CoSO4 (space group Cmcm) (at 300 K) was studied in r2SCAN+U, where its ω at 50% κph accumulation equals 88 1/cm and its ω at 90% κph accumulation equals 200 1/cm.
a PdS₂/WS₂ van der Waals heterostructure was studied in r2SCAN+rVV10, where its binding energy between the layers equals 16.58 meV/Å^2, its d_int equals 3.243 Å and its interface dipole energy equals -0.026 eV.
Ta2CuAl (space group I4/mmm) was studied in PET-OMAD-S (machine-learned potential), where its Voigt–Reuss–Hill shear modulus equals 70.91 GPa, its aggregate Young's modulus Y (VRH) equals 185.9 GPa, its elastic stiffness c11 equals 212.5 GPa, its elastic stiffness c12 equals 173.6 GPa, its elastic stiffness c13 equals 118.4 GPa and its elastic stiffness c33 equals 234.8 GPa.
Within DFT (LDA), Bi₄MoWO₁₂ (space group Cm) (remark: doubtful) is found to have a mh* (harmonic average over directions) of 2.071 m_e.